Simulation summary

Crystal	Space group	Method	Result
NbDyN2	P63/mmc	PBEsol, quasi-harmonic to first order, at constant pressure	heat capacity at constant pressure at 300 K by PBEsol 76.8 J/(mol K)
VSrHO2	P4/mmm	harmonic phonons (r2SCAN, with PBE+U's Born charges)	upper-to-lower edge frequency ratio of the lowest phonon band gap (r2SCAN, 1 if no gap) 1.69; ω_max (r2SCAN) 1810 1/cm; minimum optical phonon frequency at q = 0 (r2SCAN, imaginary given as negative) 166 1/cm; CV(298 K) from r2SCAN harmonic phonons 88.0 J/(mol K)
Sr3NBi	Pm-3m	PET-OMAD-S (machine-learned potential)	mean linear thermal expansivity at room temperature 17.46 10⁻⁶/K; average Grüneisen parameter at room temperature 1.733; isobaric heat capacity Cp at room temperature 121.25 J/(mol K); third-law entropy at 298.15 K 203.80 J/(mol K)
BeZrSi	I41md	PBEsol, quasi-harmonic to first order, at constant pressure	heat capacity at constant pressure at 300 K by PBEsol 58.8 J/(mol K)
calcite-type aluminum orthoborate (AlBO3)	R-3c	r2SCAN, harmonic, at constant volume	CV(298 K) from r2SCAN harmonic phonons 69.0 J/(mol K)
elpasolite CLYB (Cs2LiYBr6)	-	PBEsol, harmonic	maximum phonon frequency (PBEsol) 244 1/cm; most negative phonon frequency (PBEsol, 0 if no imaginary modes) 0 1/cm; lowest non-acoustic phonon frequency at Γ using the PBEsol functional (negative values denote imaginary modes) 15 1/cm; PBEsol harmonic phonon heat capacity CV at 298 K 243 J/(mol K); DFT-PBEsol octahedral libration (tilt) frequency (imaginary values given as negative) 15 1/cm
NdNbO4	C2/c	r2SCAN, quasi-harmonic to first order, at constant pressure, with the electrons' part, if any	Cp(300 K) from r2SCAN 118.8 J/(mol K)
niobyl phosphate (NbO(PO4))	P4/nmm	r2SCAN, harmonic	upper-to-lower edge frequency ratio of the lowest phonon band gap (r2SCAN, 1 if no gap) 1.07; vibrational zero-point energy at the r²SCAN level 90.7 meV atom⁻¹; S_vib(298 K, r2SCAN) 111.3 J/(mol K)